* Ti₃Sn₇O₂₀ [Cmmm], Cr replacing Sn, 4l site at (0, 0.5, 0.1): r2SCAN with HSE06 band edges number of unpaired electrons (q = +2) 0.00, number of unpaired electrons (q = +1) 1, number of unpaired electrons (q = 0) 2, number of unpaired electrons (q = -1) 3
* monoclinic dibarium titanate, Ba vacancy, 4e site (0.31, 0.16, 0.07): r2SCAN with HSE06 band edges (remark: further charges may be stable) number of unpaired electrons (q = 0) 0.00, number of unpaired electrons (q = -1) 1, number of unpaired electrons (q = -2) 0.00
* pyrochlore yttrium digermanate [Fd-3m], Ge vacancy: r2SCAN with HSE06 band edges number of unpaired electrons (q = -3) 1, number of unpaired electrons (q = -4) 0.00
* strontium thiocyanate [C2/c], Si replacing N: r2SCAN with HSE06 band edges number of unpaired electrons (q = +3) 0.00, number of unpaired electrons (q = +2) 1, number of unpaired electrons (q = +1) 0.00, number of unpaired electrons (q = 0) 1, number of unpaired electrons (q = -1) 0.00
* GaPSeS₃ [P1], Fe replacing Ga: r2SCAN with HSE06 band edges (remark: further charges may be stable) number of unpaired electrons (q = +1) 4, number of unpaired electrons (q = 0) 5, number of unpaired electrons (q = -1) 4
* CaTiSiO5 [C2/c], P on Si's site: r2SCAN with HSE06 band edges (remark: further charges may be stable) number of unpaired electrons (q = +1) 0.00, number of unpaired electrons (q = 0) 1
* pyrite-type iron diselenide, As replacing Se: r2SCAN with HSE06 band edges number of unpaired electrons (q = 0) 1, number of unpaired electrons (q = -1) 0.00
* YBi(PO₄)₂ [I-4m2], Y self-interstitial: r2SCAN with HSE06 band edges number of unpaired electrons (q = +3) 0.00, number of unpaired electrons (q = +2) 1, number of unpaired electrons (q = +1) 0.00, number of unpaired electrons (q = 0) 1, number of unpaired electrons (q = -1) 0.00, number of unpaired electrons (q = -3) 0.00
* normal spinel dimagnesium titanate, Li replacing Mg: r2SCAN with HSE06 band edges (remark: further charges may be stable) number of unpaired electrons (q = 0) 1, number of unpaired electrons (q = -1) 0.00
* BaSi₇P₁₀ [P1], P self-interstitial: r2SCAN with HSE06 band edges (remark: further charges may be stable) number of unpaired electrons (q = +3) 0.00, number of unpaired electrons (q = +2) 1, number of unpaired electrons (q = +1) 0.00
* ordered InAs₀.₂₅P₀.₇₅ [P-43m], In vacancy: r2SCAN+rVV10 with HSE06 band edges number of unpaired electrons (q = +3) 0.00, number of unpaired electrons (q = +1) 0.00, number of unpaired electrons (q = -1) 0.00, number of unpaired electrons (q = -2) 1, number of unpaired electrons (q = -3) 0.00
* Ca5Sn2As6 [Pbam], Co on Sn's site: r2SCAN+rVV10 with HSE06 band edges number of unpaired electrons (q = -2) 3
* Cu3VSe4 [P-43m], Br on Se's site: r2SCAN with HSE06 band edges number of unpaired electrons (q = +1) 0.00, number of unpaired electrons (q = 0) 1, number of unpaired electrons (q = -1) 2
* Sr₂In₂O₅ [C2/m], N replacing O, Wyckoff position 4i (0.35, 0, 0.08): r2SCAN with HSE06 band edges number of unpaired electrons (q = +1) 2, number of unpaired electrons (q = 0) 1, number of unpaired electrons (q = -1) 0.00
* Ag₂ZnSiS₄ [Pmn2₁], antisite Zn on the Si sublattice: r2SCAN with HSE06 band edges number of unpaired electrons (q = 0) 2, number of unpaired electrons (q = -1) 1, number of unpaired electrons (q = -2) 0.00
* akimotoite (magnesium metasilicate) [R-3], Al replacing Mg: r2SCAN with HSE06 band edges (remark: further charges may be stable) number of unpaired electrons (q = +1) 0.00, number of unpaired electrons (q = 0) 1
* SrCaF4 [R-3m], Li on Sr's site: r2SCAN with HSE06 band edges (remark: further charges may be stable) number of unpaired electrons (q = 0) 1, number of unpaired electrons (q = -1) 0.00
* YAl₇N₈ [Cm], C replacing N, Wyck. 2a, frac. coords. 0.7 0 0.01: r2SCAN with HSE06 band edges (remark: further charges may be stable) number of unpaired electrons (q = +3) 0.00, number of unpaired electrons (q = +1) 0.00, number of unpaired electrons (q = 0) 1, number of unpaired electrons (q = -1) 0.00
* diindium tritelluride [I4₁md], I replacing Te, Wyck. 4a, frac. coords. 0 0 0.61: r2SCAN+rVV10 with HSE06 band edges number of unpaired electrons (q = +1) 0.00, number of unpaired electrons (q = 0) 1, number of unpaired electrons (q = -1) 0.00
* CuHg₂InS₄ [Pmn2₁], Co replacing Cu: r2SCAN with HSE06 band edges (remark: further charges may be stable) number of unpaired electrons (q = +1) 3
* BT2 [Pnma], O vacancy, multiplicity 4, Wyckoff letter c, fractional position 0.27, 0.25, 0.72: r2SCAN with HSE06 band edges (remark: further charges may be stable) number of unpaired electrons (q = +2) 0.00, number of unpaired electrons (q = +1) 1, number of unpaired electrons (q = 0) 0.00
* topaz-type Al₂GeO₄F₂, antisite Al on the Ge sublattice: r2SCAN with HSE06 band edges (remark: further charges may be stable) number of unpaired electrons (q = 0) 1, number of unpaired electrons (q = -1) 0.00
* SrZn₂(AsO₄)₂ [P2₁/c], antisite Zn on the Sr sublattice: r2SCAN with HSE06 band edges number of unpaired electrons (q = +1) 1, number of unpaired electrons (q = 0) 0.00
* RbPaS₃ [Pm-3m], P replacing S: r2SCAN+rVV10 with HSE06 band edges number of unpaired electrons (q = +3) 0.00, number of unpaired electrons (q = +2) 1, number of unpaired electrons (q = +1) 0.00, number of unpaired electrons (q = 0) 1, number of unpaired electrons (q = -1) 0.00